First-principles data

Formula	Space group	Case	Theory	Remark	Result
SrPb$_4$	I4/mmm, no. 139	-	r²SCAN	-	min. optical phonon freq. at Γ (imag. as negative) 31.19 cm-1
La$_4$Ir$_2$F	Fd$\bar{3}$m, no. 227	-	r²SCAN	-	elastic constant C$_{11}$ 77.1 GPa; elastic constant C$_{12}$ 41.3 GPa; elastic constant C$_{44}$ 21.5 GPa
Fr$_4$Sb$_2$Se$_5$	Cm, no. 8	-	r2SCAN+rVV10	-	enthalpy of formation -0.96 eV atom⁻¹
LiYbCu$_2$P$_2$	P$\bar{3}$m1, no. 164	(0001) face, terminated by a half-occupied layer of Li over Cu	r²SCAN	-	γ$_{surf}$ 0.61 J/m²
AlSe	C2/m	-	r2SCAN+rVV10 shifted to the HSE06 gap	-	refractive index in the long-wavelength limit 2.51; high-frequency dielectric constant ε$_∞$ 6.31; n(589 nm) 2.71; optical birefringence (λ → ∞) 0.144; birefringence at 589 nm 0.209; threshold energy for direct absorption of 1 per micrometer 2.72 eV
zinc-blende GaP	F-43m	O on P's site next to interstitial H	r²SCAN	-	metastable E(2+/1+) - E$_{VBM}$ 0.42 eV; metastable E(1+/0) - E$_{VBM}$ 0.08 eV
Hf$_2$BSe	R$\bar{3}$m, no. 166	-	r²SCAN	-	unsigned quadrupole coupling constant (QCC) of B 0.082 MHz; highest NQR transition frequency for B 0.041 MHz; EFG V$_{zz}$ (Se) 4.99 ×10²¹ V/m²; η$_Q$(Se) 0.00
a-Ge$_{0.35}$Sb$_{0.35}$Se$_{0.3}$	-	-	r2SCAN+rVV10	a learned potential made the glass	volumetric mass density 5.393 g/cc; modulus of elasticity in tension 36.191 GPa; mean coordination number ⟨r⟩ 3.167; avg. bond length 2.621 Å; per-atom formation energy -0.004 eV atom⁻¹
Co$_3$Al$_3$Si$_4$	Im$\bar{3}$m, no. 229	zinc at the aluminum position (Zn$_{Al}$), 1 of 12 replaced	r²SCAN	-	DOS near E$_F$ (about ±0.4 eV) 0.275 states/eV per atom
AgScTe$_2$	R3m, no. 160	temperature: 900, bands: hse06, carriers: electrons, doping: 19	r2SCAN's bands fitted to HSE06's (with spin-orbit coupling)	-	SOC-included HSE06 gap of the input bands 0.70 eV
Sr$_2$CaPtO$_6$	P2$_1$/c, no. 14	-	r²SCAN	-	ratio of bulk modulus to shear modulus 2.37; v$_l$ 5.61 km s⁻¹; transverse speed of sound 2.92 km s⁻¹; mean acoustic wave velocity 3.26 km s⁻¹; characteristic Debye temperature Θ 405 K; minimal lattice thermal conductivity (k$_{min}$) 1.1 W m⁻¹ K⁻¹
Cu$_2$PtBr$_6$	R$\bar{3}$, no. 148	-	r2SCAN+rVV10	-	energy separation ΔE to the next valence band 0.00 eV